[DFT (r2SCAN)] MgNb2Ru3 (space group P-3m1), species: O2: energy released on O2 uptake = 10.07 eV per molecule, relative mass taken up as O2 in the first step = 3.1 %